Calculated properties

- Mg₂SnSiP₄ (I4̄, No. 82): r2SCAN meta-GGA r.m.s. amplitude of thermal vibration of Mg along the c-axis at T = 298 K 0.114 Å, 298 K rms displacement ⟨u_⊥c²⟩^(1/2) of magnesium atoms 0.104 Å, r.m.s. amplitude of thermal vibration of Sn along the c-axis at T = 298 K 0.089 Å, 298 K rms displacement ⟨u_⊥c²⟩^(1/2) of tin atoms 0.091 Å, r.m.s. amplitude of thermal vibration of Si along the c-axis at T = 298 K 0.084 Å, 298 K rms displacement ⟨u_⊥c²⟩^(1/2) of silicon atoms 0.086 Å